DFT results

DFT-r2SCAN run on Zr₃O (space group No. 182) finished: O quadrupolar coupling constant CQ (absolute value) = 0.339 MHz, highest NQR transition frequency for O = 0.102 MHz
r²SCAN+rVV10 run on RbTl₄Br₂Cl₃ (space group No. 71) finished: Br quadrupolar coupling constant CQ (absolute value) = 4.64 MHz, highest NQR transition frequency for Br = 2.53 MHz
DFT-r2SCAN run on CaLuCuSe2S (space group Cmcm) finished: Lu quadrupolar coupling constant CQ (absolute value) = 164 MHz, highest NQR transition frequency for Lu = 35.1 MHz, principal component of the electric field gradient at the copper site = 0.30 ×10²¹ V/m², EFG asymmetry parameter η at the Cu site = 0.50, Cu quadrupolar coupling constant CQ (absolute value) = 1.58 MHz, highest NQR transition frequency for Cu = 0.821 MHz
DFT-r2SCAN run on Ta₂MoSi₆ (space group No. 21) finished: Mo quadrupolar coupling constant CQ (absolute value) = 1.52 MHz, highest NQR transition frequency for Mo = 0.412 MHz